First-principles data

* orthorhombic GdPdIn2 (space group No. 63), 155Gd Mössbauer effect: r²SCAN isomer shift δ at the Gd site referred to a source embedded in SmPd3 0.47 mm/s, quadrupolar coupling constant at the Gd nucleus 4.07 mm/s, principal EFG component Vzz at the Gd site 9.26 ×10²¹ V/m², ηQ(Gd) 0.73
* orthorhombic K3Gd(BO3)2 (space group No. 58), 155Gd Mössbauer effect: r²SCAN isomer shift δ at the Gd site referred to a source embedded in SmPd3 0.53 mm/s, quadrupolar coupling constant at the Gd nucleus 0.64 mm/s, principal EFG component Vzz at the Gd site 1.46 ×10²¹ V/m², ηQ(Gd) 0.73